At the RPBE level, a (001) slab of triclinic FeCo4Ni7 (space group P-1) (slab: large) shows an adsorption energy of CO by RPBE of -1.42 eV.